With DFT (PBEsol), we obtain for Y₄N₃ [No. 166] a unit-cell volume (hexagonal axes, 21 atoms) of 354.7 Å³. With DFT (r2SCAN), we obtain for MgCd₅S₂Te₄ [No. 156] a volume of the unit cell of 377.6 Å³, a number of atoms in the cell of 12 and a volume per atom of 31.47 Å³. Calculations on CuNi₄Se₅ [No. 36] with r2SCAN+rVV10 yield a unit-cell volume (40 atoms) of 667.6 Å³. Calculations on PtPdHg₂ [No. 12] with DFT (PBE) yield a volume of the conventional unit cell of 149.7 Å³ and a number of atoms in the cell of 8. With DFT (r2SCAN), we obtain for Pd₂Pt₅Ag [No. 55] a cell volume V of 245.9 Å³ and a number of atoms in the cell of 16. Calculations on Rh₂RuTe₆ [No. 58] with r2SCAN+rVV10 yield a unit cell volume (18 atoms) of 423.7 Å³. With hybrid DFT (HSE06), we obtain for Y₃Sc₃Zn₂N₂ [No. 166] a conventional cell volume (hexagonal axes, Z = 6) of 1159 Å³ and a volume per atom of 19.32 Å³. Calculations on Cs2Ni2Cl3I3 [Cm] with CHGNet 0.3.0+D3(BJ) (machine-learned potential) (remark: doubtful) yield a cell volume V of 629.1 Å³ and a number of formula units Z of 2. With PET-OMat-S (machine-learned potential), we obtain for TiO₂-II [No. 60] a unit cell volume of 126.2 Å³ and a number of formula units Z of 4. With DFT (PBE), we obtain for RuNiSi₄ [No. 123] a cell volume (Z = 1) of 85.53 Å³. With DFT (r2SCAN), we obtain for Li2CuRe3O12 [P-1] a cell volume V of 1197 Å³ and a number of formula units Z of 2. With DFT (r2SCAN), we obtain for Ge₂Si₉C₅ [No. 160] a unit cell volume (hexagonal axes) of 700.6 Å³, a number of formula units Z of 3 and a volume per atom of 14.60 Å³. With DFT (r2SCAN), we obtain for KSb [No. 14] a unit-cell volume of 615.2 Å³, a number of atoms in the cell of 16 and a volume per atom of 38.45 Å³. Calculations on Ba₂Pd₆As₃ [No. 189] with DFT (r2SCAN) yield a conventional cell volume (11 atoms) of 228.2 Å³ and a volume per atom of 20.75 Å³. With rev-vdW-DF2, we obtain for CoTaNbSe₆ [No. 8] a volume of the conventional unit cell (18 atoms) of 385.3 Å³. With DFT (r2SCAN), we obtain for Mg₃ZnS₄ [No. 215] a volume of the unit cell of 175.0 Å³ and a number of atoms in the cell of 8. Calculations on PtAgCuAl [No. 47] with DFT (PBE) yield a volume of the unit cell (4 atoms) of 59.36 Å³. With AM05, we obtain for Fe₄Co₃Mn [No. 123] a unit cell volume (8 atoms) of 87.01 Å³. With MACE-MPA-0 (machine-learned potential), we obtain for Ba₂ZrSnO₆ [No. 123] a volume of the unit cell of 150.4 Å³ and a number of atoms in the cell of 10. Calculations on La₂Pd₃Ge [No. 166] with DFT (r2SCAN) yield a unit-cell volume (hexagonal axes) of 360.6 Å³ and a number of formula units Z of 3. Calculations on Li₂AgAuAs₄ [No. 1] with DFT (r2SCAN) yield a volume of the conventional unit cell of 164.1 Å³, a number of formula units Z of 1 and a volume per atom of 20.52 Å³. With DFT (r2SCAN), we obtain for LaPtSb [P63/mmc] a volume of the conventional unit cell (6 atoms) of 153.7 Å³. With DFT (PBEsol), we obtain for TaNiSi [C2/m] a volume of the conventional unit cell of 158.4 Å³ and a number of formula units Z of 4. With DFT (r2SCAN), we obtain for SiSn [No. 38] a unit-cell volume of 435.1 Å³ and a number of atoms in the cell of 16.